Within DFT (LDA), Ba$_{2}$O$_{6}$PbZr [I4/m] (remark: doubtful) is found to have a harmonic mean of the directional hole effective masses of 1.831 mₑ.